Compound; Method; First structural phase transition temperature (change in average-structure symmetry, MD with a DFT-corrected MLIP) [K]
monoclinic SrBiO3; PET-MAD corrected by r2SCAN, by heating in classical dynamics; 1012